DFT results

[r²SCAN+rVV10] CsLa2AgS4 [Cmcm]: avg. Bader charge (Cs) = 0.80 e, avg. Bader charge (Ag) = 0.29 e, avg. Bader charge (La) = 1.91 e, avg. Bader charge (S) = -1.23 e